DFT results

Ba2SrO3 [Immm], O vacancy, site 4j at 0.5 0 0.15; r²SCAN with HSE06 band edges (remark: further charges may be stable); emission width at 300 K (hole capture at charge +1) 0.46 eV
Sb<sub>8</sub>Se<sub>3</sub>S<sub>9</sub> [P-1], tin-for-antimony substitution, on the 2i (0.14, 0.82, 0.53) site; r²SCAN+rVV10 with HSE06 band edges; emission width at 300 K (electron capture at charge 0) 0.36 eV